Calculated properties

* orthorhombic Na2InPb [Pmmm]: PBEsol magnetic moment 0.00 μB/formula unit
* orthorhombic PdSe2I [Pmma]: optB86b-vdW magnetic moment 0.00 μB/formula unit
* KF5 [I4/mmm]: vdW-DF3-opt2 magnetic moment 0.00 μB/formula unit
* hexagonal Y3CuGeO7 [P63]: r²SCAN magnetic moment 0.00 μB/formula unit
* HfTiVS6 [P3m1]: rev-vdW-DF2 (remark: another spin order may be lower) magnetic moment 1.00 μB/formula unit
* trigonal TlBi2Te3 [P-3m1]: r2SCAN+rVV10 magnetic moment 0.00 μB/formula unit
* rhombohedral Bi2TeS2 [R-3m]: HSE06+D3 magnetic moment 0.00 μB/formula unit
* Fe2Pd7 [Fmmm]: HSE06 magnetic moment 9.36 μB/formula unit
* orthorhombic MgAg3Sn [Cmcm]: r2SCAN+rVV10 magnetic moment 0.00 μB/formula unit
* triclinic SrBi12Sc10ZrO36 [P1]: r2SCANh magnetic moment 0.00 μB/formula unit
* tetragonal Fe2B [I4/mcm]: r²SCAN magnetic moment 4.7 μB/formula unit
* cubic CsBiInCl6 [F-43m]: r²SCAN magnetic moment 0.00 μB/formula unit
* EuTi2Ir2 [I4/mmm]: PBEsol+U (remark: another spin order may be lower) magnetic moment 7.34 μB/formula unit
* monoclinic CeS2 (cerium disulfide) [P21/c]: r²SCAN (remark: the magnetic order is undecided) magnetic moment 1.00 μB/formula unit
* monoclinic Li10Mg2O7 [C2/m]: HSE06 magnetic moment 0.00 μB/formula unit
* triclinic CoZnO2 [P1]: PBE magnetic moment 0.00 μB/formula unit